First-principles data

According to r2SCAN, Ca<sub>3</sub>SnO<sub>5</sub> (I4/mcm) has a density of 4.208 g/cm³, a mean distance to the nearest neighbour of 2.140 Å, a lattice constant a of 6.524 Å, a lattice constant c of 11.83 Å and a mean distance from the Sn site to its 4 nearest neighbours of 1.932 Å.